Computed values

strontium iodide (Fm-3m) by DFT-PBEsol -> cell volume (12 atoms) 495.0 Å³, volume per atom 41.25 Å³
ReMoS3Te (P3m1) by rVV10 -> cell volume (6 atoms) 119.7 Å³
Li2SrSe2 (P-3m1) by AM05 -> cell volume 114.5 Å³, number of formula units Z 1
NaCu2P2 (I4/mmm) by DFT-PBE -> cell volume (Z = 2) 153.4 Å³
MoGaAl (I41/amd) by DFT-r2SCAN -> cell volume 359.5 Å³, number of atoms in the cell 24
PrSn2 (Cmmm) by DFT-r2SCAN -> cell volume 343.8 Å³, number of atoms in the cell 12
MgCr2F12 (P-1) by r2SCAN+U+rVV10 -> cell volume 176.4 Å³, number of formula units Z 1, volume per atom 11.76 Å³
KInSe2 (I4/mcm) by DFT-PBEsol -> cell volume (Z = 4) 444.2 Å³
C4H20Cl6Ir2O6 (P-1) by rVV10 -> cell volume 421.5 Å³, number of formula units Z 1, volume per atom 11.09 Å³
MnNiPd2 (P4/mmm) by DFT-r2SCAN -> cell volume (Z = 1) 54.88 Å³, volume per atom 13.72 Å³
Ca6SeTe2S3 (C2) by PET-OMat-S (machine-learned potential) -> cell volume (24 atoms) 648.1 Å³
Pd2MgCu3 (P4/mmm) by PET-OMAD-S (machine-learned potential) -> cell volume (Z = 1) 80.97 Å³
ZnGa3HfN5 (R3m) by r2SCAN+rVV10 -> cell volume (hexagonal axes, 30 atoms) 347.4 Å³
MoSi4C5 (R3m) by DFT-PBEsol -> cell volume (hexagonal axes) 324.1 Å³, number of atoms in the cell 30
PbSi2C2Sn (Cm) by DFT-PBEsol -> cell volume (24 atoms) 432.2 Å³
CdHgZn5Se7 (R3m) by CAM-B3LYP -> cell volume (hexagonal axes, Z = 3) 1044 Å³